formula, symmetry, case, theory, remark, result
Zn4(P2S6)3, No. 12, valence-band holes, HSE06 + spin-orbit coupling, -, "S (900 K, doping 1e+18 cm⁻³) 700 μV K⁻¹; S (900 K, doping 1e+19 cm⁻³) 502 μV K⁻¹; S (900 K, doping 1e+20 cm⁻³) 304 μV K⁻¹; S (900 K, doping 1e+21 cm⁻³) 110 μV K⁻¹"
CdPo, No. 216, valence-band holes, HSE06 + spin-orbit coupling, -, "S (900 K, doping 1e+18 cm⁻³) -44 μV K⁻¹; S (900 K, doping 1e+19 cm⁻³) 6 μV K⁻¹; S (900 K, doping 1e+20 cm⁻³) 161 μV K⁻¹"
SmBi, Fm-3m, holes, hybrid DFT (HSE06), -, "S (900 K, doping 1e+18 cm⁻³) -11 μV K⁻¹; S (900 K, doping 1e+19 cm⁻³) -11 μV K⁻¹; S (900 K, doping 1e+20 cm⁻³) -9 μV K⁻¹; S (900 K, doping 1e+21 cm⁻³) 14 μV K⁻¹"
delafossite PrCuO2, -, mobile electrons, r²SCAN + spin-orbit coupling, -, "S (900 K, doping 1e+18 cm⁻³) -694 μV K⁻¹; S (900 K, doping 1e+19 cm⁻³) -496 μV K⁻¹; S (900 K, doping 1e+20 cm⁻³) -301 μV K⁻¹; S (900 K, doping 1e+21 cm⁻³) -129 μV K⁻¹"
HgCd2Te2Se, No. 36, mobile electrons, r²SCAN + spin-orbit coupling, "The undoped crystal's own electrons and holes change the coefficient by 10 μV/K or more up to 10¹⁸ per cm³ at 900 K, and the second set's often at heavier doping and lower temperature too. Those values hang on the gap, and on giving electrons and holes the same relaxation time. r2SCAN usually makes a gap too narrow. HSE06 gives these bands a gap of 0.78 eV", "S (900 K, doping 1e+18 cm⁻³) -226 μV K⁻¹; S (900 K, doping 1e+19 cm⁻³) -135 μV K⁻¹"
YSi3N5, No. 19, valence-band holes, r²SCAN + spin-orbit coupling, -, "S (900 K, doping 1e+18 cm⁻³) 813 μV K⁻¹; S (900 K, doping 1e+19 cm⁻³) 614 μV K⁻¹; S (900 K, doping 1e+20 cm⁻³) 416 μV K⁻¹; S (900 K, doping 1e+21 cm⁻³) 217 μV K⁻¹"
Ag3In(AsO4)2, No. 12, mobile electrons, HSE06 + spin-orbit coupling, -, "S (900 K, doping 1e+18 cm⁻³) -489 μV K⁻¹; S (900 K, doping 1e+19 cm⁻³) -294 μV K⁻¹; S (900 K, doping 1e+20 cm⁻³) -121 μV K⁻¹"
BaTiGe2O7, No. 5, valence-band holes, HSE06 + spin-orbit coupling, -, "S (900 K, doping 1e+18 cm⁻³) 799 μV K⁻¹; S (900 K, doping 1e+19 cm⁻³) 601 μV K⁻¹; S (900 K, doping 1e+20 cm⁻³) 404 μV K⁻¹; S (900 K, doping 1e+21 cm⁻³) 213 μV K⁻¹"
YCuSeS, No. 156, mobile electrons, r²SCAN + spin-orbit coupling, -, "S (900 K, doping 1e+18 cm⁻³) -789 μV K⁻¹; S (900 K, doping 1e+19 cm⁻³) -593 μV K⁻¹; S (900 K, doping 1e+20 cm⁻³) -395 μV K⁻¹; S (900 K, doping 1e+21 cm⁻³) -199 μV K⁻¹"
monoclinic SiAs, No. 12, valence-band holes, r²SCAN + spin-orbit coupling, "The undoped crystal's own electrons and holes change the coefficient by 10 μV/K or more up to 10¹⁸ per cm³ at 900 K, and the second set's often at heavier doping and lower temperature too. Those values hang on the gap, and on giving electrons and holes the same relaxation time. r2SCAN usually makes a gap too narrow. HSE06 gives these bands a gap of 1.52 eV", "S (900 K, doping 1e+18 cm⁻³) 611 μV K⁻¹; S (900 K, doping 1e+19 cm⁻³) 432 μV K⁻¹; S (900 K, doping 1e+20 cm⁻³) 233 μV K⁻¹; S (900 K, doping 1e+21 cm⁻³) 59 μV K⁻¹"
TlNdS2, R-3m, electrons, hybrid DFT (HSE06), -, "S (900 K, doping 1e+18 cm⁻³) -757 μV K⁻¹; S (900 K, doping 1e+19 cm⁻³) -559 μV K⁻¹; S (900 K, doping 1e+20 cm⁻³) -361 μV K⁻¹; S (900 K, doping 1e+21 cm⁻³) -170 μV K⁻¹"
BaAu2Te2, I41/amd, holes, HSE06 + spin-orbit coupling, -, "S (900 K, doping 1e+18 cm⁻³) 646 μV K⁻¹; S (900 K, doping 1e+19 cm⁻³) 448 μV K⁻¹; S (900 K, doping 1e+20 cm⁻³) 256 μV K⁻¹; S (900 K, doping 1e+21 cm⁻³) 89 μV K⁻¹"
CsCl-type SrO, -, valence-band holes, r²SCAN + spin-orbit coupling, -, "S (900 K, doping 1e+18 cm⁻³) 855 μV K⁻¹; S (900 K, doping 1e+19 cm⁻³) 657 μV K⁻¹; S (900 K, doping 1e+20 cm⁻³) 460 μV K⁻¹; S (900 K, doping 1e+21 cm⁻³) 270 μV K⁻¹"
InSeF, No. 12, valence-band holes, r²SCAN + spin-orbit coupling, -, "S (900 K, doping 1e+18 cm⁻³) 701 μV K⁻¹; S (900 K, doping 1e+19 cm⁻³) 503 μV K⁻¹; S (900 K, doping 1e+20 cm⁻³) 306 μV K⁻¹; S (900 K, doping 1e+21 cm⁻³) 114 μV K⁻¹"
BaZnOTe, No. 186, mobile electrons, r²SCAN + spin-orbit coupling, -, "S (900 K, doping 1e+18 cm⁻³) -570 μV K⁻¹; S (900 K, doping 1e+19 cm⁻³) -376 μV K⁻¹; S (900 K, doping 1e+20 cm⁻³) -208 μV K⁻¹; S (900 K, doping 1e+21 cm⁻³) -103 μV K⁻¹"
CuMg2AlSe4, I-42m, holes, r²SCAN + spin-orbit coupling, -, "S (900 K, doping 1e+18 cm⁻³) 864 μV K⁻¹; S (900 K, doping 1e+19 cm⁻³) 666 μV K⁻¹; S (900 K, doping 1e+20 cm⁻³) 468 μV K⁻¹; S (900 K, doping 1e+21 cm⁻³) 272 μV K⁻¹"
CaGe2O5, No. 55, mobile electrons, HSE06 + spin-orbit coupling, -, "S (900 K, doping 1e+18 cm⁻³) -494 μV K⁻¹; S (900 K, doping 1e+19 cm⁻³) -299 μV K⁻¹; S (900 K, doping 1e+20 cm⁻³) -125 μV K⁻¹"
Cu2BeGeTe4, No. 82, mobile electrons, r²SCAN + spin-orbit coupling, "The undoped crystal's own electrons and holes change the coefficient by 10 μV/K or more up to 10¹⁹ per cm³ at 300 K, up to 10¹⁹ at 600 K and up to 10²⁰ at 900 K, and the second set's often at heavier doping and lower temperature too. Those values hang on the gap, and on giving electrons and holes the same relaxation time. r2SCAN usually makes a gap too narrow. HSE06 gives these bands a gap of 0.52 eV", "S (900 K, doping 1e+18 cm⁻³) -13 μV K⁻¹; S (900 K, doping 1e+19 cm⁻³) -33 μV K⁻¹; S (900 K, doping 1e+20 cm⁻³) -134 μV K⁻¹; S (900 K, doping 1e+21 cm⁻³) -84 μV K⁻¹"
Cu3VO4, No. 121, valence-band holes, HSE06 + spin-orbit coupling, -, "S (900 K, doping 1e+18 cm⁻³) 840 μV K⁻¹; S (900 K, doping 1e+19 cm⁻³) 642 μV K⁻¹; S (900 K, doping 1e+20 cm⁻³) 444 μV K⁻¹; S (900 K, doping 1e+21 cm⁻³) 248 μV K⁻¹"
In3AsTeSe2, Cm, electrons, r²SCAN + spin-orbit coupling, "The undoped crystal's own electrons and holes change the coefficient by 10 μV/K or more up to 10¹⁸ per cm³ at 900 K, and the second set's often at heavier doping and lower temperature too. Those values hang on the gap, and on giving electrons and holes the same relaxation time. r2SCAN usually makes a gap too narrow. HSE06 gives these bands a gap of 1.10 eV", "S (900 K, doping 1e+18 cm⁻³) -338 μV K⁻¹; S (900 K, doping 1e+19 cm⁻³) -196 μV K⁻¹; S (900 K, doping 1e+20 cm⁻³) -100 μV K⁻¹"
Zn3BeSe4, P-43m, holes, HSE06 + spin-orbit coupling, -, "S (900 K, doping 1e+18 cm⁻³) 680 μV K⁻¹; S (900 K, doping 1e+19 cm⁻³) 482 μV K⁻¹; S (900 K, doping 1e+20 cm⁻³) 289 μV K⁻¹; S (900 K, doping 1e+21 cm⁻³) 132 μV K⁻¹"
Ag3PTe4, No. 31, valence-band holes, HSE06 + spin-orbit coupling, -, "S (900 K, doping 1e+18 cm⁻³) 137 μV K⁻¹; S (900 K, doping 1e+19 cm⁻³) 327 μV K⁻¹; S (900 K, doping 1e+20 cm⁻³) 189 μV K⁻¹; S (900 K, doping 1e+21 cm⁻³) 97 μV K⁻¹"
CaNb2O6, No. 12, mobile electrons, HSE06 + spin-orbit coupling, -, "S (900 K, doping 1e+18 cm⁻³) -737 μV K⁻¹; S (900 K, doping 1e+19 cm⁻³) -539 μV K⁻¹; S (900 K, doping 1e+20 cm⁻³) -343 μV K⁻¹; S (900 K, doping 1e+21 cm⁻³) -169 μV K⁻¹"
La2TeO6, P212121, electrons, r²SCAN + spin-orbit coupling, -, "S (900 K, doping 1e+18 cm⁻³) -596 μV K⁻¹; S (900 K, doping 1e+19 cm⁻³) -399 μV K⁻¹; S (900 K, doping 1e+20 cm⁻³) -209 μV K⁻¹; S (900 K, doping 1e+21 cm⁻³) -54 μV K⁻¹"
jeremejevite Al6(BO3)5F3, -, mobile electrons, HSE06 + spin-orbit coupling, -, "S (900 K, doping 1e+18 cm⁻³) -564 μV K⁻¹; S (900 K, doping 1e+19 cm⁻³) -367 μV K⁻¹; S (900 K, doping 1e+20 cm⁻³) -179 μV K⁻¹"
LaMg3Bi3, No. 148, mobile electrons, r²SCAN + spin-orbit coupling, "The undoped crystal's own electrons and holes change the coefficient by 10 μV/K or more up to 10¹⁹ per cm³ at 600 K and up to 10¹⁹ at 900 K, and the second set's often at heavier doping and lower temperature too. Those values, of which some even have their sign reversed, hang on the gap, and on giving electrons and holes the same relaxation time. r2SCAN usually makes a gap too narrow. HSE06 gives these bands a gap of 0.48 eV", "S (900 K, doping 1e+18 cm⁻³) 67 μV K⁻¹; S (900 K, doping 1e+19 cm⁻³) -163 μV K⁻¹; S (900 K, doping 1e+20 cm⁻³) -321 μV K⁻¹; S (900 K, doping 1e+21 cm⁻³) -136 μV K⁻¹"
hexagonal BaBr2, -, valence-band holes, r²SCAN + spin-orbit coupling, -, "S (900 K, doping 1e+18 cm⁻³) 768 μV K⁻¹; S (900 K, doping 1e+19 cm⁻³) 569 μV K⁻¹; S (900 K, doping 1e+20 cm⁻³) 371 μV K⁻¹; S (900 K, doping 1e+21 cm⁻³) 176 μV K⁻¹"
MgZnS2, No. 31, valence-band holes, HSE06 + spin-orbit coupling, -, "S (900 K, doping 1e+18 cm⁻³) 755 μV K⁻¹; S (900 K, doping 1e+19 cm⁻³) 557 μV K⁻¹; S (900 K, doping 1e+20 cm⁻³) 361 μV K⁻¹; S (900 K, doping 1e+21 cm⁻³) 179 μV K⁻¹"
GaAl3As4, No. 215, valence-band holes, r²SCAN + spin-orbit coupling, -, "S (900 K, doping 1e+18 cm⁻³) 674 μV K⁻¹; S (900 K, doping 1e+19 cm⁻³) 476 μV K⁻¹; S (900 K, doping 1e+20 cm⁻³) 285 μV K⁻¹; S (900 K, doping 1e+21 cm⁻³) 129 μV K⁻¹"
Ta3B2, No. 127, valence-band holes, r²SCAN + spin-orbit coupling, "The undoped crystal's own electrons and holes change the coefficient by 10 μV/K or more up to 10²¹ per cm³ at 300 K, up to 10²¹ at 600 K and up to 10²¹ at 900 K, and the second set's often at heavier doping and lower temperature too. Those values hang on the overlap, and on giving electrons and holes the same relaxation time. r2SCAN can close a real gap", "S (900 K, doping 1e+18 cm⁻³) 15 μV K⁻¹; S (900 K, doping 1e+19 cm⁻³) 15 μV K⁻¹; S (900 K, doping 1e+20 cm⁻³) 15 μV K⁻¹; S (900 K, doping 1e+21 cm⁻³) 13 μV K⁻¹"
perovskite KZnF3, No. 221, valence-band holes, r²SCAN + spin-orbit coupling, -, "S (900 K, doping 1e+18 cm⁻³) 810 μV K⁻¹; S (900 K, doping 1e+19 cm⁻³) 612 μV K⁻¹; S (900 K, doping 1e+20 cm⁻³) 413 μV K⁻¹; S (900 K, doping 1e+21 cm⁻³) 214 μV K⁻¹"
BaCa(BO3)F, No. 8, valence-band holes, HSE06 + spin-orbit coupling, -, "S (900 K, doping 1e+18 cm⁻³) 734 μV K⁻¹; S (900 K, doping 1e+19 cm⁻³) 536 μV K⁻¹; S (900 K, doping 1e+20 cm⁻³) 337 μV K⁻¹; S (900 K, doping 1e+21 cm⁻³) 129 μV K⁻¹"